Calculated properties

Compound; Symmetry; System; Theory; Remark; Result
Sc5ZrCu4; P4/mmm; -; r2SCAN; -; bulk modulus B 87 GPa
TiNiCo5; P4/mmm; on the lattice of TiNiPt5; r2SCAN; doubtful; "average DOS within approximately ±0.2 eV of the Fermi level 1.014 states/eV per atom; spin polarization ratio near the Fermi energy -59.11 %; largest atomic spin magnetic moment 1.978 μB"
Cs10Rb2TiPb5Sn3S4; P-1; -; r²SCAN+rVV10; -; bulk modulus B 11 GPa
Cd2SnSiP4; I-42m; lattice parameters set to Cd2SnSiAs4 values; PBEsol; -; softest optical mode frequency at q = 0 (negative if unstable) 63.15 cm⁻¹
V2Ni; Cmmm; -; r2SCAN; -; theoretical bandgap energy 0.00 eV
Ba3S2Te; P-3m1; -; r2SCAN; without LO-TO splitting; maximum zone-center phonon frequency (no LO-TO splitting) 221 cm⁻¹
BaMgSnSb2; Cmc21; -; r²SCAN+rVV10; -; "√⟨u²⟩ per Cartesian component for Ba at 0 K 0.043 angstrom; √⟨u²⟩ per Cartesian component for Mg at 0 K 0.063 angstrom; √⟨u²⟩ per Cartesian component for Sn at 0 K 0.045 angstrom; √⟨u²⟩ per Cartesian component for Sb at 0 K 0.043 angstrom"
LiIrIn2; Fm-3m; -; r²SCAN+rVV10; -; formation enthalpy -0.40 eV per atom
CsLiPuBr6; P-31c; -; r²SCAN+U; -; "ΔE_hull 33 meV per atom; mass density 3.97 g cm⁻³"
fergusonite lutetium tantalate; C2/c; Lu_{i} center; r²SCAN with HSE06 band edges; -; "transition level ε(2−/3−) measured from the VBM 5.35 eV; transition level ε(2−/3−) measured down from the CBM 0.37 eV"
Ag2GaAl6; C2/m; -; LDA; -; average DOS within approximately ±0.4 eV of the Fermi level 0.405 states/eV per atom
BaPdInGa; R3m; -; LDA; doubtful: it includes the strain energy of another functional's geometry; formation enthalpy -0.54 eV per atom
Mo2Al13; P-1; -; r2SCAN; -; "L* value 82; CIE 1976 a* coordinate -1; b* -3; C* (CIELAB color) 3"
Tl3CdBr6; P21/c; -; r²SCAN+rVV10; -; "6s-projected local density of states at the Fermi level per eV per thallium atom 0.42; 6p-projected local density of states at the Fermi level per eV per thallium atom 0.017; 4d-projected local density of states at the Fermi level per eV per cadmium atom 0.023; 4p-projected local density of states at the Fermi level per eV per bromine atom 0.36"
Sc3Se4; Cmmm; (110) surface plane, outermost layer a half-occupied layer of Sc, subsurface 2 Se; r2SCAN; -; outward relaxation of surface Sc atoms relative to the slab center -0.55 angstrom
Ga4AlSb4As; Imm2; -; rMS-RPBEl; doubtful: the gap is so narrow that the bands may be inverted; electron effective mass m* 0.02 m₀
BaSrGa4O8; Imm2; -; r2SCAN; signs depend on the cell's orientation; "bare electronic contribution to r42 -0.46 pm/V; bare electronic contribution to r13 -0.24 pm/V; bare electronic contribution to r33 0.74 pm/V; bare electronic contribution to r51 -0.23 pm/V; bare electronic contribution to r23 -0.45 pm/V"
TiPt2O6; P-31m; -; HSE06; -; theoretical bandgap energy 2.23 eV
ZnInGaTe4; I-4; -; HSE06+SOC; -; σ/τ (undoped, 900 K) 0.00034 ×10¹⁸ per Ω m s
SrVP; P4/nmm; -; r²SCAN+rVV10; -; formation enthalpy -0.94 eV per atom
SrCeCuSeS2; Cmcm; -; r2SCAN; -; "magnitude of e²qQ/h at the Cu site 10.4 MHz; maximum copper nuclear quadrupole resonance (NQR) frequency 5.72 MHz; zz component of the Se electric-field-gradient tensor in its principal axis system -9.26 ×10²¹ V/m²; asymmetry parameter of the electric field gradient at Se 0.85; zz component of the S electric-field-gradient tensor in its principal axis system 4.81 ×10²¹ V/m²; asymmetry parameter of the electric field gradient at S 0.00"
PtAu7; Fm-3m; -; r2SCAN; -; bulk modulus B 168 GPa
Ag3SeF; R3; -; r2SCAN; -; "ΔE_hull 42 meV per atom; cohesive energy E_c 2.93 eV per atom; mass density 6.93 g cm⁻³"
V5FeRu6; Cmmm; -; r2SCAN; -; "⟨V_Bader⟩(V) 9.2 Å3; ⟨V_Bader⟩(Fe) 10.4 Å3; ⟨V_Bader⟩(Ru) 17.3 Å3"